Calculated properties

[GGA-PBEsol] MnNi2Al (P4/mmm): net magnetic moment = 4.21 μB per formula unit
[r²SCAN] RhPd8 (I4/mmm): magnetic moment = 4.72 μB/formula unit